{"compound": "V6PtMg", "space_group": "Pm-3", "method": "DFT-LDA", "theoretical band gap Eg [eV]": 0.0}
{"compound": "LaCuGa", "space_group": "P6_3/mmc", "method": "DFT (r2SCAN)", "ε″ (interband, 0.5 eV)": 51, "ε″ (interband, 0.75 eV)": 60, "ε″ (interband, 1 eV)": 40, "ε″ (interband, 1.25 eV)": 25, "ε″ (interband, 1.5 eV)": 15, "ε″ (interband, 2 eV)": 7.9}
{"compound": "Ni8Rh", "space_group": "I4/mmm", "method": "DFT (r2SCAN)", "G-modulus [GPa]": 108, "Young's modulus E [GPa]": 280, "Poisson's ratio σ": 0.29, "ρ_calc [g/cm^3]": 9.63, "modulus of hydrostatic compression [GPa]": 222, "universal elastic anisotropy index": 0.71}
{"compound": "A15-type V3Ge", "system": "Ge-site Sn, 1 of 8 replaced", "method": "BEEF-vdW", "DOS near EF (about ±0.4 eV) [states/eV per atom]": 1.290}
{"compound": "YTeS", "space_group": "Cmcm", "method": "r²SCAN, intrinsic part, bands filled at 300 K", "r2SCAN spin Hall conductivity with spin polarization parallel to the spin current [ħ/e S/cm]": 20, "spin Hall conductivity σSH from the r2SCAN meta-GGA [ħ/e S/cm]": 9}
{"compound": "LaAgSbO", "space_group": "P4/nmm", "method": "DFT (r2SCAN)", "unscreened Drude plasma energy [eV]": 3.54, "smallest principal Drude plasma energy ħω_p [eV]": 0.53, "energy of the lowest-lying plasmon [eV]": 1.92, "optical transparency window width ΔE above the plasmon [eV]": 0.54, "absorptance averaged over the solar spectrum in the opaque limit [%]": 58, "light transmittance τv of a 10 nm layer [%]": 85}
{"compound": "Na2PbReCl8", "space_group": "P2/m", "method": "r²SCAN+rVV10", "formation enthalpy [eV/atom]": -1.4}
{"compound": "Sr2RuN2", "space_group": "I4/mmm", "method": "DFT (r2SCAN)", "theoretical band gap Eg [eV]": 0.0}
{"compound": "La6AgIn3", "space_group": "P2_1/m", "method": "DFT (r2SCAN)", "distance between nearest lanthanum atoms [Å]": 3.13, "first-neighbor distance r(La–Ag) [Å]": 3.23, "first-neighbor distance r(La–In) [Å]": 3.28}
{"compound": "Rb2NaPaTe4", "space_group": "P2/m", "system": "calculated at 300 K", "method": "r²SCAN+rVV10", "median MFP of heat-carrying phonons [nm]": 12, "median group velocity vg of the heat carriers [km s⁻¹]": 1.3, "median lifetime of heat-carrying phonons [ps]": 9.0}
{"compound": "ScFeCo2", "space_group": "R-3m", "method": "DFT (r2SCAN)", "mean atomic volume [Å3/atom]": 14}
{"compound": "P42/mnm SnO2(100) on P42/ncm AuI(001)", "method": "r²SCAN+rVV10 with HSE06 band edges", "valence band lineup (SnO2 measured from AuI) [eV]": -3.52, "conduction band lineup (SnO2 measured from AuI) [eV]": -2.77}